{"compound": "Co2Fe5B2", "space_group": "I4_1/amd", "method": "r2SCAN", "density [g/cm³]": 7.68, "cohesive energy [eV/atom]": 5.24, "states at Fermi level [per eV per atom]": 0.371}
{"compound": "amorphous SiAlOx (Si:Al = 87:13)", "method": "a learned potential", "density [g/cm³]": 2.225, "number density [atoms/nm³]": 66.769, "mean coordination of the cations": 4.002}
{"compound": "Co–Hf–Mo glass (79 at.% Co, 15 at.% Hf and 6 at.% Mo)", "method": "r2SCAN", "remark": "a learned potential made the glass", "density [g/cm³]": 10.4}
{"compound": "PdCo5Se8", "space_group": "F-43m", "method": "r2SCAN", "density [g/cm³]": 6.84}
{"compound": "Re2S2SeTe", "space_group": "Pm", "method": "r2SCAN+rVV10", "density [g/cm³]": 8.662, "mean distance to the nearest neighbour [Å]": 2.449, "lattice constant a [Å]": 5.976, "lattice constant b [Å]": 3.158, "lattice constant c [Å]": 6.760, "β of the conventional cell [°]": 104.9}
{"compound": "NbSc3Ag6NdKO12", "space_group": "P312", "method": "r2SCAN", "density [g/cm³]": 5.72, "energy above competing phases [meV/atom]": 63}
{"compound": "amorphous Al-Si-O-N (cation ratio Al:Si = 54:46, N/(N+O) = 0.36)", "method": "a learned potential", "density [g/cm³]": 2.831, "number density [atoms/nm³]": 84.257, "mean coordination of the cations": 4.146}
{"compound": "WTi7N8", "space_group": "P-43m", "method": "r2SCAN", "density [g/cm³]": 6.85, "cohesive energy [eV/atom]": 6.65, "states at Fermi level [per eV per atom]": 0.44}
{"compound": "Mg4V7Tc5O24", "space_group": "R3", "method": "r2SCAN", "density [g/cm³]": 5.39, "energy above competing phases [meV/atom]": 50, "cohesive energy [eV/atom]": 5.81, "states at Fermi level [per eV per atom]": 0.19}
{"compound": "amorphous Ge50Te39Se11", "method": "r2SCAN+rVV10", "remark": "a learned potential made the glass", "density [g/cm³]": 5.417, "Young's modulus [GPa]": 32.188, "mean coordination": 3.003, "mean bond length [Å]": 2.663, "formation energy [eV/atom]": 0.025}
{"compound": "Y3N", "space_group": "P3m1", "method": "r2SCAN", "density [g/cm³]": 4.90, "cohesive energy [eV/atom]": 5.24, "states at Fermi level [per eV per atom]": 0.46}
{"compound": "InAlSr2", "space_group": "Cm", "method": "r2SCAN", "density [g/cm³]": 3.350, "mean distance to the nearest neighbour [Å]": 3.079, "mean distance from Al to its 3 nearest neighbours [Å]": 2.683, "mean distance from In to its 3 nearest neighbours [Å]": 2.683}